Calculated properties

W2CrB2 [P4/mbm] / r2SCAN meta-GGA / elastic modulus c11: 580 GPa / elastic modulus c12: 171 GPa / elastic modulus c13: 221 GPa / elastic modulus c33: 583 GPa / elastic modulus c44: 257 GPa / elastic modulus c66: 201 GPa